Within HISS, ZrAu4 (space group I4/m) is found to have a cell volume (10 atoms) of 178.7 Å³ and a volume per atom of 17.87 Å³.